LaPd$_{2}$Au$_{3}$ (#44)
functional: r²SCAN
elastic constant (C11): 205 GPa
elastic constant (C12): 83.7 GPa
elastic constant (C13): 116 GPa
elastic constant (C22): 181 GPa
elastic constant (C23): 104 GPa
elastic constant (C33): 171 GPa